Crystal & Space group & Functional & Remark & Result \\
\hline
Sr2Sn & Pnma & HSE06 + SOC & - & thermopower S (undoped, c direction, 300 K) -532 uV/K; thermopower S (undoped, c direction, 600 K) -416 uV/K; thermopower S (undoped, c direction, 900 K) -385 uV/K \\
MgBe$_{2}$P$_{2}$ (magnesium beryllium phosphide) & P$\bar{3}$m1, No. 164 & r2SCAN + SOC & The undoped crystal's own electrons and holes change the coefficient by 10 μV/K or more up to 10¹⁸ per cm³ at 900 K, and the second set's often at heavier doping and lower temperature too. Those values hang on the gap, and on giving electrons and holes the same relaxation time. r2SCAN usually makes a gap too narrow. HSE06 gives these bands a gap of 1.26 eV & Seebeck coefficient at zero doping and T = 600 K -325 uV/K; Seebeck coefficient at zero doping and T = 900 K -216 uV/K \\